{"compound": "SrPbSSe", "space_group": "P4/mmm, #123", "method": "MS2", "cell volume V (4 atoms) [Å³]": 113.6}
{"compound": "CuBrCl", "space_group": "P2/m", "method": "HSE06+D3(BJ)", "remark": "doubtful", "cell volume V (Z = 2) [Å³]": 137.5, "volume per atom [Å³]": 22.91}
{"compound": "TaWV2C4", "space_group": "C2/m", "method": "GGA-PBEsol", "cell volume V [Å³]": 155.4, "number of atoms in the cell": 16, "volume per atom [Å³]": 9.711}
{"compound": "Ca₂SnSbN", "space_group": "P4/mmm, #123", "method": "r²SCAN", "cell volume V [Å³]": 112.0, "number of atoms in the cell": 5}
{"compound": "Mo₂OsAs₇", "space_group": "I4/mmm, #139", "method": "r2SCAN+rVV10", "cell volume V (Z = 4) [Å³]": 679.6, "volume per atom [Å³]": 16.99}
{"compound": "InAl₂Ga₂BP₆", "space_group": "Cm, #8", "method": "GFN1-xTB (tight binding)", "cell volume V (Z = 2) [Å³]": 499.1}
{"compound": "NbMo₇C₄", "space_group": "P3m1, #156", "method": "HSE", "cell volume V [Å³]": 149.1, "number of atoms in the cell": 12}
{"compound": "BiInS₃", "space_group": "P2₁/m, #11", "method": "r2SCAN+rVV10", "cell volume V (10 atoms) [Å³]": 248.4}
{"compound": "LaGdSc₂O₆", "space_group": "Pmn2₁, #31", "method": "GGA-PBE", "cell volume V (20 atoms) [Å³]": 263.2}
{"compound": "IGZO (InGaZnO₄)", "space_group": "R3m, #160", "method": "MACE-MPA-0 (machine-learned potential)", "cell volume V (hexagonal axes, Z = 3) [Å³]": 256.4, "volume per atom [Å³]": 12.21}
{"compound": "K₂MgFeH₆", "space_group": "Fm-3m, #225", "method": "r²SCAN", "cell volume V (40 atoms) [Å³]": 430.8, "volume per atom [Å³]": 10.77}
{"compound": "tin dioxide (SnO₂)", "space_group": "Pnma, #62", "method": "GGA-PBEsol", "cell volume V [Å³]": 159.8, "number of formula units Z": 4}
{"compound": "Nb₈As₇P", "space_group": "P1, #1", "method": "PET-OMAD-S (machine-learned potential)", "cell volume V [Å³]": 272.0, "number of formula units Z": 1}
{"compound": "Au₄Ag", "space_group": "R-3m, #166", "method": "EAM (force field)", "cell volume V (hexagonal axes) [Å³]": 253.7, "number of atoms in the cell": 15}
{"compound": "wurtzite gallium nitride", "space_group": "P6₃mc, #186", "method": "DFT-LDA", "cell volume V (4 atoms) [Å³]": 44.66, "volume per atom [Å³]": 11.16}
{"compound": "Rb3Ce2PuSe6", "space_group": "C2/m", "method": "r2SCAN+rVV10", "cell volume V [Å³]": 780.5, "number of formula units Z": 2}
{"compound": "Zr5Si2C3", "space_group": "R-3m", "method": "HSE", "cell volume V (hexagonal axes, 30 atoms) [Å³]": 462.2}
{"compound": "LaAlF₆", "space_group": "Fm-3m, #225", "method": "HSE", "cell volume V [Å³]": 567.4, "number of atoms in the cell": 32}
{"compound": "Ta₃Mo₃N₄", "space_group": "P4mm, #99", "method": "GGA-PBE", "cell volume V [Å³]": 117.2, "number of atoms in the cell": 10, "volume per atom [Å³]": 11.72}
{"compound": "LaIrPtSi₂", "space_group": "P4/nmm, #129", "method": "HSE03", "cell volume V (Z = 2) [Å³]": 177.0}
{"compound": "Fe₃Al₂", "space_group": "I4₁/amd, #141", "method": "r²SCAN", "cell volume V (40 atoms) [Å³]": 497.2}
{"compound": "Ba4SbTe2I", "space_group": "I4/mmm", "method": "GGA-PBEsol", "cell volume V (16 atoms) [Å³]": 681.6, "volume per atom [Å³]": 42.60}
{"compound": "VMoGe₄", "space_group": "Pmc2₁, #26", "method": "r²SCAN", "cell volume V (Z = 2) [Å³]": 185.1}
{"compound": "chalcopyrite-type LiPN₂", "method": "r2SCAN+rVV10", "cell volume V [Å³]": 147.7, "number of atoms in the cell": 16}
{"compound": "Sn₃ZnO₄", "space_group": "Pmm2, #25", "method": "MACE-MPA-0+D3(BJ) (machine-learned potential)", "cell volume V (Z = 1) [Å³]": 143.9}
{"compound": "PtPdFe₃", "space_group": "I4mm, #107", "method": "MACE-MPA-0 (machine-learned potential)", "cell volume V (10 atoms) [Å³]": 136.3}
{"compound": "ScAlSe₂Te", "space_group": "Imm2, #44", "method": "r²SCAN", "cell volume V (10 atoms) [Å³]": 257.1}
{"compound": "Ca₈VGe₂O₁₄", "space_group": "C2, #5", "method": "PBE+U", "cell volume V [Å³]": 672.0, "number of formula units Z": 2}
{"compound": "Ba₃SrAl₈", "space_group": "P4/mmm, #123", "method": "r²SCAN", "cell volume V [Å³]": 349.3, "number of atoms in the cell": 12}
{"compound": "TlPdSe₂", "space_group": "Cmcm, #63", "method": "r²SCAN", "cell volume V [Å³]": 419.4, "number of formula units Z": 4}
{"compound": "antimony (Sb)", "space_group": "Imma, #74", "method": "HSE06+D3(BJ)", "cell volume V [Å³]": 113.0, "number of atoms in the cell": 4}
{"compound": "LaCuAl", "space_group": "Imm2", "method": "PET-OMat-S (machine-learned potential)", "cell volume V [Å³]": 262.0, "number of formula units Z": 4}